Simulation summary

1. Co20Al3B6 (space group Fm-3m), (100) surface, ending in 4 Co over 4 Co and Co4AlB4: r2SCAN work function φ 4.41 eV